DFT results

formula, symmetry, case, method, remark, result
SmGdO2Cl2, P4mm, -, r²SCAN, 4f levels left out, convex hull distance ΔE_hull 0.0 meV/atom; mass density 6.44 g/cc; total magnetization excluding the 4f moments of samarium 0.00 μB per formula unit
BaScLiSSe2, Cmcm, +2% biaxial strain in the (100) plane, PET-MAD-S 1.6 (machine-learned potential), -, strain-induced change in total energy 5.955 meV/atom; average in-plane stress (tensile positive) 1.995 GPa
double perovskite RuHoBa2O6, -, -, r²SCAN, -, vibrational free energy at 50 K 54 meV/atom; vibrational free energy at 100 K 51 meV/atom; vibrational free energy at 200 K 38 meV/atom; vibrational free energy at 298 K 16 meV/atom; vibrational free energy at 600 K -88 meV/atom; vibrational free energy at 1000 K -284 meV/atom
CsScMo2O8 (cesium scandium double molybdate), "P-3m1, trigonal", -, r²SCAN, -, bulk modulus 30 GPa
Cu2Pt3Ba, "P6/mmm, hexagonal", -, DFT-LDA, -, shear modulus G 69 GPa; Young's modulus of elasticity 181 GPa
GeBi2Te4, "R-3m, rhombohedral", -, DFT-LDA, -, lowest Γ-point phonon frequency excluding acoustic modes (imaginary reported as negative) 33.42 cm⁻¹
NpOCl2, Immm, -, HSE, -, computed E_gap 3.48 eV
La4CmN5, "I4, tetragonal", -, r²SCAN, -, convex hull distance ΔE_hull 10 meV/atom; cohesive energy E_c 5.87 eV atom⁻¹; mass density 7.94 g/cc; net magnetisation 0.00 μB per formula unit; E_form (SOC) -1.531 eV atom⁻¹
orthorhombic Nb3B4 (001) on a cubic ZnSe (110) substrate, -, -, r2SCAN+rVV10, this method failed a lab check: work of separation, work of separation 2.19 J/m2
"a-C-H (50 at.% H, balance C, 2.273 g/cm3)", -, -, r2SCAN+rVV10, a learned potential made the glass; the glass is under strong stress, "vibrational specific heat (harmonic, T = 100 K) 0.132 J/(g K); vibrational specific heat (harmonic, T = 150 K) 0.290 J/(g K); vibrational specific heat (harmonic, T = 200 K) 0.473 J/(g K); vibrational specific heat (harmonic, T = 250 K) 0.673 J/(g K); vibrational specific heat (harmonic, T = 300 K) 0.886 J/(g K); vibrational specific heat (harmonic, T = 400 K) 1.31 J/(g K)"
InZnPd2Sc4, "R-3m, rhombohedral", -, r²SCAN, -, imaginary dielectric function ε_2 (interband only) at 3 eV 8.0; imaginary dielectric function ε_2 (interband only) at 5 eV 12
TaPbF7, "P21/m, monoclinic", -, r²SCAN, -, ΔE(VB1–VB2) 0.03 eV
α-quartz silicon dioxide, -, hydrogen–hydrogen defect pair (H_i–H_i), r²SCAN, H_i–H_i(+2) is lower with its parts further apart, transition level ε(2+/0) measured from the VBM 1.74 eV
(11-20)-oriented CaSiTeO6 surface, "P312, trigonal", "terminated by O over O and O, from the bulk band edges", HSE, -, surface EA 3.63 eV
bixbyite In2O3, Ia-3, interstitial H next to interstitial H, r²SCAN, -, binding energy for (H_i–H_i)^2+ from H_i^1+ + H_i^1+ (isolated defects minus complex) -0.29 eV
In3CuPd12, "P4/mmm, tetragonal", -, r²SCAN, -, ⟨ε_2^inter⟩ (800–2500 nm) 49
ZnLi2Na2TeO6, "C2, monoclinic", -, HSE, -, computed E_gap 4.44 eV
SnTi2GeO8, "Cmmm, orthorhombic", -, r²SCAN, without LO-TO splitting, highest phonon wavenumber at q = 0 (without LO–TO splitting) 805 cm⁻¹
KAlW2O8 (potassium aluminium tungstate), "P-3m1, trigonal", -, r²SCAN, -, ΔE(VB1–VB2) 0.03 eV
CuBiCsBr6, "P1, triclinic", -, r2SCAN+rVV10 shifted to the HSE06 gap, -, refractive index at 589 nm for light polarized at 45° to a 2.15; refractive index at 589 nm for light polarized at 46° to b 2.06; refractive index at 589 nm for light polarized at 46° to a 2.54
Pt3MgO6, "Cmmm, orthorhombic", "oxygen-site carbon (CO), Wyckoff 8p, x = 0.21, y = 0.37, z = 0, μ_i fixed by the competing phases the host would decompose into", r2SCAN with HSE06 band edges, further charges may be stable, formation energy in the 0 charge state with the Fermi level at the valence band maximum 4.81 eV
Mo3TaW2, "P4mm, tetragonal", lattice parameters set to Ti2TaMo3 values, HSEsol, -, electronic density of states near the Fermi level (within about 0.2 eV) 0.370 states/eV per atom
AgPtY2, "P21/m, monoclinic", -, r²SCAN, -, "L* value 75; CIELAB a* (+ red, − green) 1; colour coordinate b* 6; metric chroma C*_ab 6"
PuSrBaN3, "C2/c, monoclinic", -, r²SCAN, -, electron occupation of the 5p subshell per barium atom 5.9; mean energy of the filled barium 5p states measured from the valence band edge -13.37 eV; electron occupation of the 6d subshell per plutonium atom 2.1; mean energy of the filled plutonium 6d states measured from the valence band edge -2.85 eV; electron occupation of the 5f subshell per plutonium atom 5.0; mean energy of the filled plutonium 5f states measured from the valence band edge -1.36 eV
Cs2SeO3 (caesium selenite), "P-3m1, trigonal", -, r²SCAN, -, computed direct gap E_g^dir 4.72 eV
Y2MgTe4, C2/m, at 600 K, r2SCAN+rVV10, -, heat-carrier mean free path (median) 12 nm; v_median of heat-carrying phonons 1.8 km/s; median phonon scattering time for heat-carrying modes 6.9 ps
BiEu2SrNa3Sb2, "Amm2, orthorhombic", -, r2SCAN+rVV10 shifted to the HSE06 gap, -, computed blueshift of the absorption onset from the bandgap 0.00 eV; absorption coefficient at 589 nm from direct transitions 13 per μm; ideal solar cell efficiency for a 0.5 μm thick absorber with direct absorption only 33.0 %
Lu2Ti2O7, C2/m, holes, r2SCAN+SOC, -, peak thermoelectric power factor per relaxation time at room temperature 9.0 ×10¹⁰ W/(m K² s); peak thermoelectric power factor per relaxation time at 600 K 14 ×10¹⁰ W/(m K² s); peak thermoelectric power factor per relaxation time at 900 K 14 ×10¹⁰ W/(m K² s)
BiTaP4O14, "P21/c, monoclinic", -, r²SCAN, -, principal EFG component V_zz at the Bi site 19.0 ×10²¹ V/m²; (V_xx − V_yy)/V_zz at the Bi site 0.58; size of the Bi NMR quadrupolar coupling C_Q 194 MHz; highest-frequency Bi NQR line 31.4 MHz; principal EFG component V_zz at the Ta site -17.5 ×10²¹ V/m²; (V_xx − V_yy)/V_zz at the Ta site 0.11
Na2MnP2O7 (disodium manganese diphosphate), "P-1, triclinic", "(01-1) slab, terminated by NaO over O, from the bulk band edges", HSE, -, VBM depth below vacuum 6.60 eV
ZrCs2I4Br2, "C2/m, monoclinic", -, r2SCAN+rVV10 shifted to the HSE06 gap, -, refractive index at 589 nm for light polarized at 40° to a 2.14; index of refraction at 589 nm for light polarized 35° from the c-axis 2.24; n_b(589 nm) 2.27
CoNaHP2O7, "P1, triclinic", -, HSE, -, maximum absolute local magnetic moment on Co (atomic-sphere integration) 2.65 μ_B